Simulation summary

When SrBiPuO6 (P-31c) is calculated with r²SCAN+U, the number of electrons in occupied 5f states per Pu atom is 4.7, the centroid of the occupied Pu 5f PDOS (E_VBM = 0) is -1.71 eV, the number of electrons in occupied 2p states per O atom is 4.7 and the centroid of the occupied O 2p PDOS (E_VBM = 0) is -1.96 eV. When Ba₂CuMn₂F₁₄ (C2/c, #15) is calculated with r²SCAN+U, the number of electrons in occupied 2p states per F atom is 5.6 and the centroid of the occupied F 2p PDOS (E_VBM = 0) is -2.65 eV. We ran r²SCAN on TlNpO4 (C2/c) and found that its number of electrons in occupied 6s states per Tl atom is 1.8, its centroid of the occupied Tl 6s PDOS (E_VBM = 0) is -2.33 eV, its number of electrons in occupied 6p states per Tl atom is 0.5, its centroid of the occupied Tl 6p PDOS (E_VBM = 0) is -2.78 eV, its number of electrons in occupied 6d states per Np atom is 1.7 and its centroid of the occupied Np 6d PDOS (E_VBM = 0) is -3.40 eV. When MnFe2(PO4)3 (C2/c) is calculated with r²SCAN+U, the number of electrons in occupied 3d states per Mn atom is 4.9, the centroid of the occupied Mn 3d PDOS (E_VBM = 0) is -3.85 eV, the number of electrons in occupied 3d states per Fe atom is 5.6, the centroid of the occupied Fe 3d PDOS (E_VBM = 0) is -5.78 eV, the number of electrons in occupied 3p states per P atom is 1.0 and the centroid of the occupied P 3p PDOS (E_VBM = 0) is -5.32 eV. We ran r²SCAN on MgNiRhGa (F-43m) and found that its number of electrons in occupied 3d states per Ni atom is 9.0, its nickel 3d band centre (filled states only, Fermi level at zero) is -2.04 eV, its number of electrons in occupied 4d states per Rh atom is 8.7, its rhodium 4d band centre (filled states only, Fermi level at zero) is -2.93 eV, its number of electrons in occupied 4s states per Ga atom is 1.3 and its gallium 4s band centre (filled states only, Fermi level at zero) is -7.68 eV. We ran r²SCAN on TaFe5 (F-43m) and found that its number of electrons in occupied 5d states per Ta atom is 4.2, its tantalum 5d band centre (filled states only, Fermi level at zero) is -2.87 eV, its number of electrons in occupied 3d states per Fe atom is 6.7 and its iron 3d band centre (filled states only, Fermi level at zero) is -2.86 eV. When La₂NiCu₅ (Cmcm, #63) is calculated with r²SCAN, the number of electrons in occupied 5d states per La atom is 2.5, the lanthanum 5d band centre (filled states only, Fermi level at zero) is -2.48 eV, the number of electrons in occupied 4f states per La atom is 0.2, the lanthanum 4f band centre (filled states only, Fermi level at zero) is -1.88 eV, the number of electrons in occupied 3d states per Ni atom is 8.9 and the nickel 3d band centre (filled states only, Fermi level at zero) is -1.47 eV. We ran r²SCAN+rVV10 on C₁₂H₁₀ClIN₂ (P1̄, #2) and found that its number of electrons in occupied 5p states per I atom is 5.7, its centroid of the occupied I 5p PDOS (E_VBM = 0) is -0.15 eV, its number of electrons in occupied 3p states per Cl atom is 5.0 and its centroid of the occupied Cl 3p PDOS (E_VBM = 0) is -3.70 eV. We ran r²SCAN+rVV10 on SmB6O8[B(OH)3](OH)5 (P-1) and found that its number of electrons in occupied 2p states per O atom is 4.9 and its centroid of the occupied O 2p PDOS (E_VBM = 0) is -3.25 eV. We ran r²SCAN+rVV10 on Ba₅Sb₂O₂ (P4/mmm, #123) and found that its number of electrons in occupied 2p states per O atom is 5.3 and its centroid of the occupied O 2p PDOS (E_VBM = 0) is -2.49 eV. When Ce4Co2Sn5 (C2/m) is calculated with r²SCAN, the number of electrons in occupied 5s states per Sn atom is 1.4, the tin 5s band centre (filled states only, Fermi level at zero) is -7.43 eV, the number of electrons in occupied 5p states per Sn atom is 2.8 and the tin 5p band centre (filled states only, Fermi level at zero) is -2.35 eV. We ran r²SCAN on CaRu2AsP (I4mm) and found that its number of electrons in occupied 3p states per P atom is 3.5 and its phosphorus 3p band centre (filled states only, Fermi level at zero) is -5.04 eV. When CeAgMnF₆ (P3̄1c, #163) is calculated with r²SCAN+U, the number of electrons in occupied 3d states per Mn atom is 5.1, the centroid of the occupied Mn 3d PDOS (E_VBM = 0) is -3.09 eV, the number of electrons in occupied 2p states per F atom is 5.6 and the centroid of the occupied F 2p PDOS (E_VBM = 0) is -5.44 eV. When Ca₆Ga₂Sb (Immm, #71) is calculated with r²SCAN, the number of electrons in occupied 4s states per Ga atom is 1.6, the gallium 4s band centre (filled states only, Fermi level at zero) is -5.83 eV, the number of electrons in occupied 4p states per Ga atom is 3.4, the gallium 4p band centre (filled states only, Fermi level at zero) is -1.30 eV, the number of electrons in occupied 5s states per Sb atom is 1.8 and the antimony 5s band centre (filled states only, Fermi level at zero) is -9.48 eV. When MgZn₂In (P4/mmm, #123) is calculated with r²SCAN, the number of electrons in occupied 3d states per Zn atom is 10, the zinc 3d band centre (filled states only, Fermi level at zero) is -7.69 eV, the number of electrons in occupied 5s states per In atom is 1.7, the indium 5s band centre (filled states only, Fermi level at zero) is -5.84 eV, the number of electrons in occupied 5p states per In atom is 3.3 and the indium 5p band centre (filled states only, Fermi level at zero) is -3.39 eV. We ran r²SCAN on Na₃In₃GeO₈ (R3̄m, #166) and found that its number of electrons in occupied 5s states per In atom is 0.6, its centroid of the occupied In 5s PDOS (E_VBM = 0) is -4.39 eV, its number of electrons in occupied 5p states per In atom is 0.7, its centroid of the occupied In 5p PDOS (E_VBM = 0) is -2.75 eV, its number of electrons in occupied 4s states per Ge atom is 0.7 and its centroid of the occupied Ge 4s PDOS (E_VBM = 0) is -6.58 eV. When Eu₂MgH₆ (P3̄m1, #164) is calculated with r²SCAN, the number of electrons in occupied 5d states per Eu atom is 1.6, the centroid of the occupied Eu 5d PDOS (E_VBM = 0) is -4.79 eV, the number of electrons in occupied 4f states per Eu atom is 6.9, the centroid of the occupied Eu 4f PDOS (E_VBM = 0) is -0.44 eV, the number of electrons in occupied 1s states per H atom is 1.3 and the centroid of the occupied H 1s PDOS (E_VBM = 0) is -4.84 eV. When Sc₆P₂Te₃S (C2/m, #12) is calculated with r²SCAN, the number of electrons in occupied 3d states per Sc atom is 1.9, the scandium 3d band centre (filled states only, Fermi level at zero) is -2.94 eV, the number of electrons in occupied 3p states per P atom is 4.1, the phosphorus 3p band centre (filled states only, Fermi level at zero) is -3.61 eV, the number of electrons in occupied 5s states per Te atom is 1.7 and the tellurium 5s band centre (filled states only, Fermi level at zero) is -12.30 eV. We ran r²SCAN+U on NaTl2MoF6 (Fm-3m) and found that its number of electrons in occupied 2p states per F atom is 5.6 and its centroid of the occupied F 2p PDOS (E_VBM = 0) is -4.16 eV. When Sc3Ag2Zn7 (R-3m) is calculated with r²SCAN, the number of electrons in occupied 3d states per Sc atom is 2.1, the scandium 3d band centre (filled states only, Fermi level at zero) is -1.51 eV, the number of electrons in occupied 4d states per Ag atom is 9.8, the silver 4d band centre (filled states only, Fermi level at zero) is -5.35 eV, the number of electrons in occupied 3d states per Zn atom is 10 and the zinc 3d band centre (filled states only, Fermi level at zero) is -7.52 eV. When Ag₂MgFeF₇ weberite is calculated with r²SCAN+U, the number of electrons in occupied 4d states per Ag atom is 10, the centroid of the occupied Ag 4d PDOS (E_VBM = 0) is -0.91 eV, the number of electrons in occupied 3d states per Fe atom is 5.5, the centroid of the occupied Fe 3d PDOS (E_VBM = 0) is -6.80 eV, the number of electrons in occupied 2p states per F atom is 5.7 and the centroid of the occupied F 2p PDOS (E_VBM = 0) is -4.04 eV. When MnBPO (Pmc2₁, #26) is calculated with r²SCAN, the number of electrons in occupied 3d states per Mn atom is 5.4, the manganese 3d band centre (filled states only, Fermi level at zero) is -3.96 eV, the number of electrons in occupied 2p states per B atom is 1.5, the boron 2p band centre (filled states only, Fermi level at zero) is -6.76 eV, the number of electrons in occupied 3p states per P atom is 3.9 and the phosphorus 3p band centre (filled states only, Fermi level at zero) is -4.00 eV. We ran r²SCAN on Ta₄ZnSi (P4/mcc, #124) and found that its number of electrons in occupied 5d states per Ta atom is 4.2, its tantalum 5d band centre (filled states only, Fermi level at zero) is -2.19 eV, its number of electrons in occupied 3d states per Zn atom is 9.9, its zinc 3d band centre (filled states only, Fermi level at zero) is -7.45 eV, its number of electrons in occupied 3p states per Si atom is 3.0 and its silicon 3p band centre (filled states only, Fermi level at zero) is -4.36 eV. When KTlTiF₆ (P312, #149) is calculated with r²SCAN, the number of electrons in occupied 3d states per Ti atom is 1.7, the centroid of the occupied Ti 3d PDOS (E_VBM = 0) is -3.58 eV, the number of electrons in occupied 2p states per F atom is 5.6 and the centroid of the occupied F 2p PDOS (E_VBM = 0) is -2.44 eV. We ran r²SCAN on PdZn5 (Pmmn) and found that its number of electrons in occupied 4d states per Pd atom is 9.6, its palladium 4d band centre (filled states only, Fermi level at zero) is -3.64 eV, its number of electrons in occupied 3d states per Zn atom is 10 and its zinc 3d band centre (filled states only, Fermi level at zero) is -7.95 eV. We ran r²SCAN+rVV10 on BaLaAgS₃ (Pnma, #62) and found that its number of electrons in occupied 4d states per Ag atom is 9.8, its centroid of the occupied Ag 4d PDOS (E_VBM = 0) is -3.74 eV, its number of electrons in occupied 5p states per Ba atom is 6.0, its centroid of the occupied Ba 5p PDOS (E_VBM = 0) is -12.44 eV, its number of electrons in occupied 5d states per La atom is 1.7 and its number of electrons in occupied 4f states per La atom is 0.2. We ran r²SCAN on Ni7GeSb2 (I4/mmm) and found that its number of electrons in occupied 3d states per Ni atom is 8.9, its nickel 3d band centre (filled states only, Fermi level at zero) is -1.99 eV, its number of electrons in occupied 4s states per Ge atom is 1.5, its germanium 4s band centre (filled states only, Fermi level at zero) is -10.15 eV, its number of electrons in occupied 4p states per Ge atom is 3.2 and its germanium 4p band centre (filled states only, Fermi level at zero) is -4.99 eV. We ran r²SCAN on Zr₄Co₃Ir (Pmmm, #47) and found that its number of electrons in occupied 4d states per Zr atom is 3.1, its zirconium 4d band centre (filled states only, Fermi level at zero) is -2.57 eV, its number of electrons in occupied 3d states per Co atom is 7.7, its cobalt 3d band centre (filled states only, Fermi level at zero) is -2.48 eV, its number of electrons in occupied 5d states per Ir atom is 7.9 and its iridium 5d band centre (filled states only, Fermi level at zero) is -3.58 eV. When La6CmO12 (R-3) is calculated with r²SCAN, the occupation number n_5f per Cm atom is 6.7, the centre of the filled Cm 5f band with respect to the valence band maximum is -2.03 eV, the number of electrons in occupied 2p states per O atom is 4.7 and the centroid of the occupied O 2p PDOS (E_VBM = 0) is -1.46 eV. We ran r²SCAN on Y₃Mg₃Pd₂Cu (P6̄2m, #189) and found that its number of electrons in occupied 4d states per Y atom is 2.2, its yttrium 4d band centre (filled states only, Fermi level at zero) is -1.92 eV, its number of electrons in occupied 4d states per Pd atom is 9.4, its palladium 4d band centre (filled states only, Fermi level at zero) is -3.46 eV, its number of electrons in occupied 3d states per Cu atom is 9.8 and its copper 3d band centre (filled states only, Fermi level at zero) is -3.21 eV. We ran r²SCAN+rVV10 on Cs₈OCl₃F₃ (R3̄m, #166) and found that its number of electrons in occupied 5p states per Cs atom is 5.9, its centroid of the occupied Cs 5p PDOS (E_VBM = 0) is -8.45 eV, its number of electrons in occupied 2p states per O atom is 5.4, its centroid of the occupied O 2p PDOS (E_VBM = 0) is -0.06 eV, its number of electrons in occupied 3p states per Cl atom is 5.8 and its centroid of the occupied Cl 3p PDOS (E_VBM = 0) is -2.89 eV. When La₅Pd₂Au₂ (Cmce, #64) is calculated with r²SCAN, the number of electrons in occupied 5d states per Au atom is 9.5 and the gold 5d band centre (filled states only, Fermi level at zero) is -5.07 eV.